Pd₅YSe (#123) by r²SCAN => unit-cell volume 121.3 Å³, number of formula units Z 1
Pb₂Se₂VO₈Cl (#4) by r²SCAN => unit-cell volume 442.3 Å³, number of formula units Z 2
Ir₄FeCrGe₂ (#166) by PBEsol => unit-cell volume (hexagonal axes, 24 atoms) 332.7 Å³
PrN (Fm-3m) by PBEsol => unit-cell volume 123.1 Å³, number of formula units Z 4
U2Ni3Al (P63/mmc) by SevenNet-0 (machine-learned potential) => unit-cell volume (Z = 2) 183.8 Å³
Co₃PtGe₄ (#6) by PET-OMat-S (machine-learned potential) => unit-cell volume 113.6 Å³, number of atoms in the cell 8, volume per atom 14.19 Å³
Ti2NbN3 (Fmmm) by PBEsol => unit-cell volume 233.9 Å³, number of atoms in the cell 24
Sr2MgAu3As4 (P-4m2) by r²SCAN => unit-cell volume 223.6 Å³, number of atoms in the cell 10, volume per atom 22.36 Å³
magnesium tetraphosphide (#14) by r²SCAN => unit-cell volume 196.7 Å³, number of formula units Z 2
Zn₂Ir₄ZrHf (#119) by r²SCAN => unit-cell volume 498.0 Å³, number of atoms in the cell 32
zeta-V₄C₃ by r²SCAN => unit-cell volume (hexagonal axes) 204.0 Å³, number of atoms in the cell 21
Au₃Pd₄ (#71) by revTPSS => unit-cell volume (14 atoms) 217.7 Å³